DFT results

According to DFT (LDA), Ag2MnInO4 (C2/m) has a total magnetic moment of 0.00 μB/formula unit.
According to DFT-r2SCAN, LaSc5In3 (P-62m) has a net moment per formula unit of 0.00 μB.
According to DFT (LDA), CaCeCoO4 (Aem2) has a magnetic moment of 0.00 μB/formula unit.
At the DFT-PBEsol level, LiGa2Al2 (I4/mmm) shows a net moment m per formula unit of 0.00 μB.
According to r2SCAN+rVV10, CoSn3Br3 (P21/m) (remark: the magnetic order is undecided) has a magnetic moment per formula unit of 0.48 μB.
According to DFT-r2SCAN, Sc4TiCo5 (P4/mmm) has a total magnetic moment per formula unit of 1.69 μB.
According to DFT-r2SCAN, Rh3VAs4 (Pm) (remark: another spin order may be lower) has a magnetic moment of 1.54 μB per formula unit.
According to DFT-PBEsol, Na2NiO2 (P-3m1) (remark: another spin order may be lower) has a net magnetic moment of 1.26 μB/formula unit.